Calculated properties

1. TiIrCuAl (space group F-43m): DFT (r2SCAN) density of states at the Fermi level with spin-orbit coupling 0.84 per eV per atom, E_coh (SOC) 5.35 eV/atom
2. 3C-SiC (space group F-43m), Al on Si's site next to O on C's site: hybrid DFT (HSE06) M_tot (q = +1) 0 Bohr magnetons
3. Ca1 Ce2 F4 S2 (space group I4/mmm): DFT (r2SCAN) V_zz at the Ca nucleus 0.36 ×10²¹ V/m², electric field gradient asymmetry η at the calcium nucleus 0.21, magnitude of the Ca quadrupole coupling constant 0.360 MHz, highest nuclear quadrupole resonance frequency of calcium 0.077 MHz, V_zz at the S nucleus -2.17 ×10²¹ V/m², electric field gradient asymmetry η at the sulfur nucleus 0.10
4. Au1 Cl6 Na3 (space group P2_1/c): r2SCAN+rVV10 closest Au–Cl contact distance 2.30 Å, closest Na–Cl contact distance 2.73 Å
5. (001)-oriented Sb1 Tb1 Zr1 surface (space group I4/mmm), top layer Tb, then Sb: r2SCAN+rVV10 azimuthally averaged tensile surface stress -0.6 N/m
6. SiTe2 (space group I-42d), electrons: HSE06 + spin-orbit coupling Seebeck coefficient at 300 K and a carrier concentration of 1e+18 cm⁻³ -448 μV/K, Seebeck coefficient at 300 K and a carrier concentration of 1e+19 cm⁻³ -259 μV/K, Seebeck coefficient at 300 K and a carrier concentration of 1e+20 cm⁻³ -103 μV/K, Seebeck coefficient at 300 K and a carrier concentration of 1e+21 cm⁻³ -25 μV/K
7. Co1 Ir2 Nb1 (space group Amm2): vdW-DF2 (remark: doubtful: it includes the strain energy of another functional's geometry) enthalpy of formation -0.35 eV/atom
8. Co3 Ir2 (space group C2/m): DFT (r2SCAN) plasma frequency 5.21 eV, root mean square (RMS) electron velocity on the Fermi surface 3.48 ×10⁵ m/s, product of resistivity and mean free path 7.10 ×10⁻¹⁶ Ω m², lowest plasma frequency ω_p 4.69 eV, maximum plasma energy ħω_p 5.46 eV, ρ_0λ along the best axis 6.43 ×10⁻¹⁶ Ω m²